Simulation summary

Formula; Space group; Method; Hole effective mass along [010] [m0]; Effective hole mass along a direction 8° from the a axis [m0]; Hole eff. mass (8° from ab-plane normal) [m0]
AgBi₂TaO₆; P2₁/c; r²SCAN; 0.97; 1.0; 2.3